formula; symmetry; functional; result
NbNi6Al; P-6m2; SevenNet-l3i5 (machine-learned potential); "unit-cell volume (Z = 1) 94.69 Å³; volume per atom 11.84 Å³"
Pb2Pd; I4/mcm; DFT (PBEsol); "unit-cell volume (12 atoms) 274.9 Å³; volume per atom 22.91 Å³"
Cs2NaTaTe4; C2; r2SCAN+rVV10; cell volume V (Z = 2) 697.1 Å³
LiGe2N3; Cmc21; DFT (r2SCAN); "volume of the conventional unit cell 265.4 Å³; number of formula units Z 4"
LaPdAs; Cmcm; DFT (PBEsol); "conventional cell volume 259.9 Å³; number of atoms in the cell 12; volume per atom 21.66 Å³"
GeSi; R-3m; DFT-LDA; "unit cell volume (hexagonal axes) 203.6 Å³; number of formula units Z 6"
Li7Nb8O24; P1; DFT (r2SCAN); "conventional cell volume 851.0 Å³; number of formula units Z 2; volume per atom 10.91 Å³"
Cu2GaPd4Y; R-3m; DFT (r2SCAN); "volume of the conventional unit cell (hexagonal axes) 370.1 Å³; number of formula units Z 3; volume per atom 15.42 Å³"
CoNi4; I4/m; MACE-MPA-0 (machine-learned potential); "volume of the conventional unit cell 109.6 Å³; number of atoms in the cell 10; volume per atom 10.96 Å³"
MgSeTe3Zn3; R3m; DFT-LDA; "conventional cell volume (hexagonal axes) 650.2 Å³; number of formula units Z 3; volume per atom 27.09 Å³"
Se8TaZr3; C2/m; r2SCAN+D3(BJ); "cell volume V 588.3 Å³; number of atoms in the cell 24; volume per atom 24.51 Å³"
CrNbO4; I-4m2; r2SCAN+U; "unit cell volume 144.0 Å³; number of atoms in the cell 12"
AgLaSb2; P4/nmm; HSEsol; "unit cell volume 205.3 Å³; number of atoms in the cell 8; volume per atom 25.66 Å³"
cubic Laves phase Rh2Sr; -; DFT (r2SCAN); unit cell volume (24 atoms) 455.5 Å³
ordered NaMg0.5Cd0.5; P6_3/mmc; DFT-LDA; unit-cell volume (8 atoms) 206.1 Å³
Ba2AuSb3; Fmmm; r2SCAN+rVV10; "conventional cell volume 1620 Å³; number of formula units Z 8"
Br6Cs2PbZn; Pmm2; SevenNet-l3i5 (machine-learned potential); cell volume (Z = 1) 390.6 Å³
HfOsSi; P-62m; DFT (r2SCAN); unit cell volume (9 atoms) 140.3 Å³
Si5Sn; I-4m2; PET-OMAD-S (machine-learned potential); "unit cell volume (12 atoms) 265.3 Å³; volume per atom 22.11 Å³"
Ag2ZnAsS4; I-42m; DFT (r2SCAN); volume of the unit cell (Z = 2) 355.0 Å³
Sc2PdGa3; P63/mmc; DFT (PBEsol); "unit cell volume 199.8 Å³; number of atoms in the cell 12"
Al2O5Zr; Cmcm; DFT (r2SCAN); "cell volume V 356.8 Å³; number of atoms in the cell 32"
CuLa3S5; Pnma; DFT (r2SCAN); "volume of the conventional unit cell 830.5 Å³; number of atoms in the cell 36; volume per atom 23.07 Å³"
CuTi2SbP2; Pmm2; DFT (PBEsol); volume of the unit cell (6 atoms) 93.80 Å³